{"formula": "SrCaLi2P2", "sg": "P-3m1", "xc": "HSE06", "computed band gap [eV]": 1.90}
{"formula": "Rb3Ta2NCl10", "sg": "I4/mmm, no. 139", "xc": "HSE06", "computed band gap [eV]": 3.91}